First-principles data

With SCAN, we obtain for pyrite-type manganese disulfide (remark: in its own antiferromagnetic order) a magnetic moment per formula unit of 0.00 μB. With r2SCAN meta-GGA, we obtain for the Mn-Rh-Pd-Sn compound MnRhPdSn [I-4m2] a total spin moment per formula unit of 0.00 μB. Calculations on VIrCoAl [F-43m] with MS0 yield a total magnetic moment of 2.0 μB per formula unit. Calculations on lanthanum manganese iron silicide (La2MnFe3Si4) [C222] with r2SCAN meta-GGA yield a net magnetic moment per f.u. of 6.37 μB. With r2SCAN meta-GGA, we obtain for the W-Co compound WCo5 [P-62m] a net magnetic moment of 6.38 μB per formula unit. Calculations on Mn2ZnC [R-3m] with r2SCAN meta-GGA yield a magnetic moment of 4.99 μB per formula unit. Calculations on the Mg-Sc-Co compound MgScCo4 [F-43m] with DFT (PBEsol) yield a M_tot of 4.42 μB per formula unit. With r²SCAN+rVV10, we obtain for AgHg2BSe4 [Pmn21] a total magnetic moment per formula unit of 0.00 μB. Calculations on yttrium cobalt boride (Y2Co7B3) [P6/mmm] with r2SCAN meta-GGA (remark: the magnetic order is undecided) yield a net moment per formula unit of 5.67 μB. Calculations on barium zinc selenide (BaZn3Se4) [P3121] with r²SCAN+rVV10 yield a total magnetic moment of 0.00 μB per formula unit. Calculations on lithium silver gallium sulfide (LiAgGa2S4) [I-4] with HSE06 hybrid DFT yield a total magnetic moment of 0.00 μB/formula unit. With PBEsol+SOC, we obtain for plutonium silicide (PuSi3) [P4/mmm] a magnetic moment of 0.00 μB per formula unit. With r²SCAN0, we obtain for manganese phosphorus triselenide (MnPSe3) [R-3] (remark: in its own antiferromagnetic order) a magnetic moment of 0.00 μB per formula unit. With HSEsol, we obtain for digallium pentatelluride (Ga2Te5) [I4/m] a net magnetic moment per f.u. of 0.00 μB. Calculations on D03 triiron aluminide with DFT-LDA yield a magnetic moment of 5.07 μB per formula unit. With rSCAN, we obtain for Ni4SnSiO8 [F-43m] (remark: another spin order may be lower) a total magnetic moment of 8.00 μB/formula unit. With DFT (PBE), we obtain for strontium selenite (SrSeO3) [P21/m] a magnetic moment per formula unit of 0.00 μB. Calculations on Be2HfF8 [P4/nnc] with r²SCAN0 yield a net magnetic moment of 0.00 μB/formula unit. With DFT (PBEsol), we obtain for chromium titanium hafnium nitride (CrTi2HfN4) [P2/m] (remark: another spin order may be lower) a net magnetic moment of 1.51 μB per formula unit. Calculations on the Pt-Ni compound PtNi5 [Pmmm] with DFT (PBE) (remark: another spin order may be lower) yield a net magnetic moment of 3.60 μB/formula unit. Calculations on the W-Ir-Co compound WIrCo2 [Cmcm] with mBEEF (remark: other calculations of this phase find no net moment) yield a net magnetic moment of 1.71 μB per formula unit. With r²SCAN+rVV10, we obtain for tantalum niobium sulfide (TaNbS4) [P-6m2] a magnetic moment per formula unit of 0.00 μB. Calculations on lithium yttrium iodide (Li3YI6) [R-3] with r²SCAN+rVV10 yield a net magnetic moment per f.u. of 0.00 μB. With r2SCAN meta-GGA, we obtain for FeCu2Al4 [I4/mmm] a total magnetic moment per formula unit of 0.00 μB.